Computed values

r2SCAN predicts that Ca3GaP3 (calcium gallium phosphide) (space group No. 64) (remark: without LO-TO splitting) has a highest Γ-point phonon frequency of 353 cm⁻¹.

PET-OMat-S (machine-learned potential) gives Y2V2CSi2 (space group C2/m) (remark: without LO-TO splitting) a highest Γ-point phonon frequency of 641 cm⁻¹.

r²SCAN+D3(BJ) predicts that Lu2YF3Br6 (space group No. 12) (+1% uniaxial strain along [001]) (remark: without LO-TO splitting) has a highest Γ-point phonon frequency of 521 cm⁻¹.

r2SCAN gives ordered Mg0.25Zn0.75F2 (space group No. 8) (remark: without LO-TO splitting) a highest Γ-point phonon frequency of 594 cm⁻¹.

PBEsol predicts that Fr4RbBr5 (francium rubidium bromide) (space group No. 71) (remark: without LO-TO splitting) has a highest Γ-point phonon frequency of 93 cm⁻¹.

r2SCAN gives SrY2S4 (strontium yttrium sulfide) (space group No. 62) (remark: without LO-TO splitting) a highest Γ-point phonon frequency of 353 cm⁻¹.

r2SCAN predicts that Cr7Ge (chromium germanide) (space group No. 200) (remark: without LO-TO splitting) has a highest Γ-point phonon frequency of 327 cm⁻¹.

SG4 gives ordered Mg0.5Hg0.5O (space group No. 166) (remark: without LO-TO splitting) a highest Γ-point phonon frequency of 665 cm⁻¹.

r2SCAN predicts that BaHfSb2 (space group R-3m) (remark: without LO-TO splitting) has a highest Γ-point phonon frequency of 142 cm⁻¹.

PBEsol predicts that La2LuScO6 (lanthanum lutetium scandium oxide) (space group No. 14) (remark: without LO-TO splitting) has a highest Γ-point phonon frequency of 640 cm⁻¹.

MACE-MPA-0 (machine-learned potential) predicts that InY2SbO7 (space group No. 40) (remark: without LO-TO splitting) has a highest Γ-point phonon frequency of 785 cm⁻¹.

SevenNet-0 (machine-learned potential) gives BaMgIn3 intermetallic (space group No. 119) (remark: without LO-TO splitting) a highest Γ-point phonon frequency of 166 cm⁻¹.